Calculated properties

karrooite (MgTi2O5) (space group Cmcm), ion: Cu, by: interstitial, directions: 1 by a learned potential (on structures that it relaxed and DFT didn't) -> MLIP migration barrier of interstitial Cu along the lowest-energy path 0.92 eV